FeLa3Sn (space group P4mm, #99) by DFT (r2SCAN) -> bulk modulus K 50 GPa
Mn3O16Sn2Ti3 (space group Cm, #8) by r²SCAN+U -> bulk modulus K 138 GPa
WFe2Pt9 (space group P4/mmm) by DFT (r2SCAN) -> bulk modulus K 256 GPa
NbRh2Ir (space group P4/mmm) by DFT (r2SCAN) -> bulk modulus K 295 GPa
Al2GeLa2S8 (space group Cmc21, #36) by DFT (r2SCAN) -> bulk modulus K 53 GPa
Cd5Hg3Se4Te4 (space group R3m, #160) by Stillinger-Weber (force field) -> bulk modulus K 47 GPa
Rb2ThMo3O12 (space group C2/c) by DFT (r2SCAN) -> bulk modulus K 34 GPa
RuTi4Zr (space group C2/m, #12) by DFT (r2SCAN) -> bulk modulus K 132 GPa